First-principles data

a WS₂/MoTeSe van der Waals heterostructure was studied in r2SCAN+rVV10, where its interlayer binding energy equals 17.6 meV/Å², its d_int equals 3.47 Å and its dipole-induced potential step at the interface equals -0.0134 eV.
a WTeSe/PtSe₂ van der Waals heterostructure was studied in r2SCAN+rVV10, where its interlayer binding energy equals 16.2 meV/Å², its d_int equals 3.47 Å and its dipole-induced potential step at the interface equals -0.0631 eV.